Simulation summary

HSE06 run on cesium copper platinum chloride (CsCu2PtCl8) (space group R-3) finished: calculated energy gap for one spin direction = 2.52 eV